1. ordered Zr0.25Ti0.75N [Cmmm, no. 65]: r2SCAN relative spread of the superconducting gap over the Fermi surface (r2SCAN, with any SOC correction) 35 %, London magnetic penetration depth of the defect-free crystal (r2SCAN plus any SOC correction) 37 nm, ξ0 (clean limit, r2SCAN + any SOC correction) 39 nm, λ × mean-squared phonon energy from r2SCAN (SOC correction included, if any) 1196 meV², logarithmic average phonon frequency ω_log in r2SCAN, including any spin-orbit correction 29.8 meV, clean-limit depairing current density 190 MA/cm²
2. Y3Pd20P6 [Fm-3m, no. 225]: r2SCAN relative spread of the superconducting gap over the Fermi surface (r2SCAN, with any SOC correction) 23 %, London magnetic penetration depth of the defect-free crystal (r2SCAN plus any SOC correction) 85 nm, ξ0 (clean limit, r2SCAN + any SOC correction) 303 nm, λ × mean-squared phonon energy from r2SCAN (SOC correction included, if any) 167 meV², logarithmic average phonon frequency ω_log in r2SCAN, including any spin-orbit correction 11.3 meV, clean-limit depairing current density 4.6 MA/cm²